- Ba2SnBiP (space group P21/m): r2SCAN+rVV10 imaginary part of the interband dielectric function at 3 eV 12, imaginary part of the interband dielectric function at 5 eV 7.3
- Sr2IrPd3Sb4 (space group P-4m2): r2SCAN imaginary part of the interband dielectric function at 0.5 eV 58, imaginary part of the interband dielectric function at 0.75 eV 45, imaginary part of the interband dielectric function at 1 eV 28, imaginary part of the interband dielectric function at 1.25 eV 22, imaginary part of the interband dielectric function at 1.5 eV 15, imaginary part of the interband dielectric function at 2 eV 8.3
- orthorhombic La3RhPd2InSn2 (space group No. 38): r2SCAN imaginary part of the interband dielectric function at 0.5 eV 36, imaginary part of the interband dielectric function at 0.75 eV 27, imaginary part of the interband dielectric function at 1 eV 23, imaginary part of the interband dielectric function at 1.25 eV 24, imaginary part of the interband dielectric function at 1.5 eV 24, imaginary part of the interband dielectric function at 2 eV 18
- MnPtCuGa (space group F-43m): r2SCAN imaginary part of the interband dielectric function at 3 eV 11, imaginary part of the interband dielectric function at 5 eV 9.7
- Ni2PdSn4 (space group R-3m): r2SCAN imaginary part of the interband dielectric function at 0.5 eV 52, imaginary part of the interband dielectric function at 0.75 eV 28, imaginary part of the interband dielectric function at 1 eV 26, imaginary part of the interband dielectric function at 1.25 eV 21, imaginary part of the interband dielectric function at 1.5 eV 18, imaginary part of the interband dielectric function at 2 eV 21
- orthorhombic SrMg5Ag2 (space group No. 71): r2SCAN imaginary part of the interband dielectric function at 3 eV 4.4, imaginary part of the interband dielectric function at 5 eV 1.4
- orthorhombic Nb2RhIr3 (space group No. 65): r2SCAN imaginary part of the interband dielectric function at 3 eV 33, imaginary part of the interband dielectric function at 5 eV 14
- monoclinic YCu2Sn2 (space group No. 12): r2SCAN imaginary part of the interband dielectric function at 3 eV 16, imaginary part of the interband dielectric function at 5 eV 8.0
- monoclinic PtInTe4 (space group No. 12): r2SCAN+rVV10 imaginary part of the interband dielectric function at 3 eV 14, imaginary part of the interband dielectric function at 5 eV 6.8
- orthorhombic Ba2SnN2 (space group No. 64): r2SCAN imaginary part of the interband dielectric function at 3 eV 7.1, imaginary part of the interband dielectric function at 5 eV 5.9
- monoclinic SrLa2YS4 (space group No. 10): r2SCAN imaginary part of the interband dielectric function at 0.5 eV 34, imaginary part of the interband dielectric function at 0.75 eV 8.1, imaginary part of the interband dielectric function at 1 eV 2.9, imaginary part of the interband dielectric function at 1.25 eV 1.7, imaginary part of the interband dielectric function at 1.5 eV 1.4, imaginary part of the interband dielectric function at 2 eV 2.1
- hexagonal GaZr4N2S (space group No. 187): r2SCAN imaginary part of the interband dielectric function at 3 eV 12, imaginary part of the interband dielectric function at 5 eV 6.7
- ZrRhZnIn (space group F-43m): r2SCAN imaginary part of the interband dielectric function at 0.5 eV 0.20, imaginary part of the interband dielectric function at 0.75 eV 0.10, imaginary part of the interband dielectric function at 1 eV 22, imaginary part of the interband dielectric function at 1.25 eV 52, imaginary part of the interband dielectric function at 1.5 eV 45, imaginary part of the interband dielectric function at 2 eV 17
- hexagonal YPdAs (space group No. 194): r2SCAN imaginary part of the interband dielectric function at 3 eV 8.6, imaginary part of the interband dielectric function at 5 eV 7.8
- MnP-type NiSi (space group Pnma): r2SCAN imaginary part of the interband dielectric function at 3 eV 13, imaginary part of the interband dielectric function at 5 eV 16
- Mg16GaAl12 (space group I-43m): r2SCAN imaginary part of the interband dielectric function at 0.5 eV 161, imaginary part of the interband dielectric function at 0.75 eV 97, imaginary part of the interband dielectric function at 1 eV 104, imaginary part of the interband dielectric function at 1.25 eV 87, imaginary part of the interband dielectric function at 1.5 eV 57, imaginary part of the interband dielectric function at 2 eV 25
- monoclinic YSc2Ag6 (space group No. 12): r2SCAN imaginary part of the interband dielectric function at 0.5 eV 63, imaginary part of the interband dielectric function at 0.75 eV 36, imaginary part of the interband dielectric function at 1 eV 28, imaginary part of the interband dielectric function at 1.25 eV 23, imaginary part of the interband dielectric function at 1.5 eV 21, imaginary part of the interband dielectric function at 2 eV 16
- Ca2AgGe2 (space group C2/m): r2SCAN imaginary part of the interband dielectric function at 0.5 eV 10, imaginary part of the interband dielectric function at 0.75 eV 9.4, imaginary part of the interband dielectric function at 1 eV 7.7, imaginary part of the interband dielectric function at 1.25 eV 9.7, imaginary part of the interband dielectric function at 1.5 eV 12, imaginary part of the interband dielectric function at 2 eV 12
- tetragonal LaPt3Sn (space group No. 99): r2SCAN imaginary part of the interband dielectric function at 0.5 eV 20, imaginary part of the interband dielectric function at 0.75 eV 21, imaginary part of the interband dielectric function at 1 eV 29, imaginary part of the interband dielectric function at 1.25 eV 34, imaginary part of the interband dielectric function at 1.5 eV 27, imaginary part of the interband dielectric function at 2 eV 24
- orthorhombic Hf2Rh5Pt (space group No. 55): r2SCAN imaginary part of the interband dielectric function at 0.5 eV 27, imaginary part of the interband dielectric function at 0.75 eV 33, imaginary part of the interband dielectric function at 1 eV 47, imaginary part of the interband dielectric function at 1.25 eV 39, imaginary part of the interband dielectric function at 1.5 eV 32, imaginary part of the interband dielectric function at 2 eV 14
- rhombohedral IrPt2Au (space group No. 166): r2SCAN imaginary part of the interband dielectric function at 0.5 eV 167, imaginary part of the interband dielectric function at 0.75 eV 119, imaginary part of the interband dielectric function at 1 eV 75, imaginary part of the interband dielectric function at 1.25 eV 41, imaginary part of the interband dielectric function at 1.5 eV 32, imaginary part of the interband dielectric function at 2 eV 24
- orthorhombic LaAg2 (space group No. 74): r2SCAN imaginary part of the interband dielectric function at 3 eV 6.5, imaginary part of the interband dielectric function at 5 eV 5.8
- tetragonal TiTaPd2 (space group No. 123): r2SCAN imaginary part of the interband dielectric function at 0.5 eV 65, imaginary part of the interband dielectric function at 0.75 eV 45, imaginary part of the interband dielectric function at 1 eV 40, imaginary part of the interband dielectric function at 1.25 eV 34, imaginary part of the interband dielectric function at 1.5 eV 29, imaginary part of the interband dielectric function at 2 eV 16
- hexagonal Hf3SiC2 (space group No. 194): r2SCAN imaginary part of the interband dielectric function at 3 eV 13, imaginary part of the interband dielectric function at 5 eV 8.9